{"compound": "LuB2C2", "space_group": "P4/mbm", "method": "r2SCAN", "magnetic moment [μB per formula unit]": 0.00}